Calculations on the NbCoSi(001) surface (No. 62) (Co termination above Si) with DFT-r2SCAN yield an E_vac − E_F of 4.45 eV.
Calculations on the BaSr2Ag4(001) surface (No. 71) with DFT-r2SCAN yield an E_vac − E_F of 2.50 eV.